Simulation summary

crystal & space group & theory & result \\
\hline
AcBr6KNa2 & R3 & r²SCAN+rVV10 & barycentre of the filled part of the Br 4p band referenced to the valence band edge Ev -0.78 eV \\
K2LiSbBr6 & R-3 & r²SCAN+rVV10 & barycentre of the filled part of the Br 4p band referenced to the valence band edge Ev -1.89 eV \\
CsNaPb2I6 & R3 & r²SCAN+rVV10 & barycentre of the filled part of the I 5p band referenced to the valence band edge Ev -1.49 eV \\
AsK2S5U & Cmc21 & r²SCAN+rVV10 & barycentre of the filled part of the As 4s band referenced to the valence band edge Ev -10.14 eV; occupation n_4p per As atom 2.6; occupation n_3p per S atom 4.6; barycentre of the filled part of the S 3p band referenced to the valence band edge Ev -2.29 eV \\
C9H7I2Mo & P-1 & r²SCAN+rVV10 & barycentre of the filled part of the I 5p band referenced to the valence band edge Ev -2.98 eV \\
Br6KPuZn & P-31c & r²SCAN+U & barycentre of the filled part of the Pu 5f band referenced to the valence band edge Ev -0.61 eV; occupation n_4p per Br atom 5.5; barycentre of the filled part of the Br 4p band referenced to the valence band edge Ev -2.04 eV \\
CuAu-ordered Ga2SbAs & P-4m2 & r²SCAN+rVV10 & barycentre of the filled part of the Sb 5p band referenced to the valence band edge Ev -2.97 eV; occupation n_4s per As atom 1.5; barycentre of the filled part of the As 4s band referenced to the valence band edge Ev -11.33 eV; occupation n_4p per As atom 3.6; barycentre of the filled part of the As 4p band referenced to the valence band edge Ev -3.39 eV \\
Cu2SiTe3 & Fdd2 & r²SCAN+rVV10 & barycentre of the filled part of the Te 5p band referenced to the valence band edge Ev -3.85 eV \\
KLiPbS2 & C2/m & r²SCAN+rVV10 & barycentre of the filled part of the S 3p band referenced to the valence band edge Ev -1.50 eV \\
Cu7S4Tl & P4/n & r2SCAN meta-GGA & barycentre of the filled part of the S 3p band referenced to the valence band edge Ev -4.48 eV \\
ClCs2I5Pu & Cm & r²SCAN+U & barycentre of the filled part of the I 5p band referenced to the valence band edge Ev -1.10 eV; occupation n_3p per Cl atom 5.4; barycentre of the filled part of the Cl 3p band referenced to the valence band edge Ev -2.39 eV \\
CuGdSe3Sr & Pnma & r²SCAN+rVV10 & barycentre of the filled part of the Se 4p band referenced to the valence band edge Ev -2.72 eV \\